Compound  Symmetry  Functional  Remark  Direct optical absorption onset E_onset at 1 μm⁻¹ [eV]  Calculated offset of the absorption onset above the band gap [eV]  Direct optical absorption onset E_onset at 10 μm⁻¹ [eV]  Absorption coefficient at 589 nm from direct transitions [per μm]  Ideal PCE at 0.5 μm absorber thickness (direct transitions only) [%]
(NH4)2PO2NH2S  P-1  r2SCAN+rVV10 shifted to the HSE06 gap  -  5.75  0.40  6.73  0.00  0.0
Li4NiMn3(PO4)4  Pm  r2SCAN+U shifted to the HSE06 gap  -  4.35  0.17  7.62  0.00  0.0
Nd2ONCl  P3m1  r2SCAN shifted to the HSE06 gap  4f levels left out  3.71  0.23  4.20  0.00  0.6
magnesium triflate (MgC2S2O6F6)  R-3  r2SCAN+rVV10 shifted to the HSE06 gap  -  9.22  0.24  9.61  0.00  0.0
PdAs2F8  C2/m  r2SCAN+rVV10 shifted to the HSE06 gap  -  3.53  0.75  4.72  0.00  1.7
In3HfF9  Cc  r2SCAN shifted to the HSE06 gap  -  3.19  0.20  3.24  0.00  2.7
TlGa2F9  P321  r2SCAN shifted to the HSE06 gap  -  5.47  0.15  5.89  0.00  0.0
K3PrTb2Se6  C2/m  r2SCAN+rVV10 shifted to the HSE06 gap  4f levels left out  3.34  0.68  3.48  0.00  1.6